Ru₃Ge [Fm-3m] | MACE-MPA-0 (machine-learned potential) | unit cell volume (Z = 4) 225.5 Å³ | volume per atom 14.09 Å³
CrWNi10 [Cm] | PET-OMat-S (machine-learned potential) | unit cell volume (Z = 2) 269.8 Å³ | volume per atom 11.24 Å³
Mg2SiO4 [I4/mmm] | MACE-MPA-0 (machine-learned potential) | conventional cell volume 131.9 Å³ | number of atoms in the cell 14
Zn₃Cd₂MgO₆ [R3] | SevenNet-0 (machine-learned potential) | conventional cell volume (hexagonal axes, Z = 3) 497.6 Å³ | volume per atom 13.82 Å³
Sn₈AuAg [C222] | MS-B86bl | volume of the conventional unit cell 507.2 Å³ | number of atoms in the cell 20
AlGaP₂ [R-3m] | MACE-MPA-0 (machine-learned potential) | unit cell volume (hexagonal axes) 501.1 Å³ | number of atoms in the cell 24
Tl2SiS3 [C2/m] | r2SCANh | cell volume V (Z = 4) 653.0 Å³
Fe₂Mn₂Hf₂Si₅ [Ibam] | r²SCAN | cell volume V 598.0 Å³ | number of atoms in the cell 44
Tl₂Sb₂O₉P₂ [P2₁/c] | GGA-PBEsol | volume of the conventional unit cell 1061 Å³ | number of atoms in the cell 60 | volume per atom 17.69 Å³
Zn₂SnGeBi₄ [I-4] | SevenNet-l3i5 (machine-learned potential) | unit-cell volume (16 atoms) 554.1 Å³ | volume per atom 34.63 Å³
pyrite-type SnN₂ | r²SCAN | cell volume V 132.0 Å³ | number of atoms in the cell 12 | volume per atom 11.00 Å³
MgAg₆F₁₂ [R-3] | r²SCAN | unit-cell volume (hexagonal axes) 803.7 Å³ | number of formula units Z 3 | volume per atom 14.10 Å³
PbB2S4 [I422] | GGA-PBEsol | volume of the unit cell (Z = 2) 261.7 Å³
sodium nitride [P6₃/mmc] | RPBE | unit-cell volume 142.1 Å³ | number of formula units Z 2 | volume per atom 17.77 Å³
Au₅Ti₃Sr [Cmcm] | r²SCAN | conventional cell volume 1405 Å³ | number of atoms in the cell 72
indium(III) telluride [C2/m] | r2SCAN+D3(BJ) | volume of the conventional unit cell (20 atoms) 718.8 Å³ | volume per atom 35.94 Å³